Calculated properties

compound, symmetry, theory, remark, result
scheelite-type YVO4, I41/a, DFT-r2SCAN, -, unit cell volume 283.2 Å³; number of atoms in the cell 24; volume per atom 11.80 Å³
LuNiP2, "P4/nmm, no. 129", DFT-HSE06, -, unit cell volume 124.6 Å³; number of formula units Z 2; volume per atom 15.57 Å³
ErRe2SiC, "Cmcm, no. 63", DFT-r2SCAN, -, unit cell volume 306.2 Å³; number of formula units Z 4
MoGeNi, I4mm, optB86b-vdW, -, unit cell volume (Z = 2) 80.83 Å³
PuBi2, "Cmcm, no. 63", r2SCAN+rVV10, -, volume of the conventional unit cell (Z = 4) 354.7 Å³
CuInTe2, I-42d, DFT-HSE06, -, cell volume V (16 atoms) 489.3 Å³
Cd5S4Te, R3m, DFT-HSE06, -, unit cell volume (hexagonal axes) 818.3 Å³; number of formula units Z 3
ZrTiGe2, Pmma, DFT-PBEsol, -, conventional cell volume 137.0 Å³; number of atoms in the cell 8
Pr2FeGe5Si, "C2/m, no. 12", DFT-PBE, -, conventional cell volume (Z = 4) 735.8 Å³
ScTiCN, "R3m, no. 160", DFT-r2SCAN, -, volume of the conventional unit cell (hexagonal axes) 129.7 Å³; number of formula units Z 3
C14 Laves phase KNa2, -, DFT-r2SCAN, -, conventional cell volume (12 atoms) 592.6 Å³; volume per atom 49.38 Å³
manganese(II) chromate, "C2/m, no. 12", r2SCAN+rVV10, -, unit cell volume 124.2 Å³; number of atoms in the cell 12
CaZn9Co2, P6/mmm, DFT-PBEsol, -, volume of the unit cell (Z = 1) 173.8 Å³
Ac3Al2MoO9, "P-3m1, no. 164", r2SCAN+U, -, cell volume 184.0 Å³; number of atoms in the cell 15; volume per atom 12.27 Å³
RbIn, R-3m, r2SCAN+rVV10, -, cell volume V (hexagonal axes) 626.6 Å³; number of formula units Z 6
In3BN4, P3m1, DFT-PBE, -, conventional cell volume 108.5 Å³; number of atoms in the cell 8
TiTaMo3, "Fmm2, no. 42", EAM (force field), -, unit cell volume (20 atoms) 327.5 Å³; volume per atom 16.37 Å³
MoAl3, Fmmm, PET-OMat-S (machine-learned potential), -, unit cell volume (Z = 4) 243.1 Å³
Zr8CN2, "C2/m, no. 12", DFT-r2SCAN, -, volume of the unit cell 396.2 Å³; number of formula units Z 2
SrMn2F6, C2/m, DFT-r2SCAN, not the ground state, unit cell volume (18 atoms) 282.9 Å³
MoFe3Al2, "P-3m1, no. 164", DFT-r2SCAN, -, unit-cell volume 71.28 Å³; number of formula units Z 1
InGa4P4Sb, "Imm2, no. 44", PET-OMat-S (machine-learned potential), -, conventional cell volume 468.4 Å³; number of atoms in the cell 20; volume per atom 23.42 Å³
ordered ZnS0.25Se0.75, "P4/mmm, no. 123", PET-OMat-S (machine-learned potential), -, cell volume (8 atoms) 150.7 Å³; volume per atom 18.84 Å³
CdHg3Se2Te2, "R3m, no. 160", MACE-MPA-0 (machine-learned potential), -, unit cell volume (hexagonal axes) 812.1 Å³; number of atoms in the cell 24
LiOH·H2O, "C2/m, no. 12", DFT-r2SCAN, -, volume of the unit cell 179.5 Å³; number of formula units Z 4; volume per atom 7.480 Å³
RbCaAuS2, Cmme, MACE-MPA-0 (machine-learned potential), -, volume of the conventional unit cell 622.1 Å³; number of formula units Z 4
InTe2, "P-3m1, no. 164", DFT-r2SCAN, -, unit-cell volume (3 atoms) 91.95 Å³
In2B4Sb3P3, "Amm2, no. 38", PBE+D3(BJ), -, conventional cell volume (Z = 2) 481.8 Å³
CsCu3S2, "C2/m, no. 12", DFT-HSE06, -, volume of the conventional unit cell (24 atoms) 485.1 Å³
Ni8CP, P4/mmm, DFT-PBEsol, -, cell volume (Z = 1) 115.8 Å³; volume per atom 11.58 Å³
HfNb2TiO8, "Cmm2, no. 35", PET-OMat-S (machine-learned potential), -, unit cell volume 289.7 Å³; number of formula units Z 2
CuScF4, "R-3m, no. 166", DFT-PBE, -, unit-cell volume (hexagonal axes) 221.0 Å³; number of atoms in the cell 18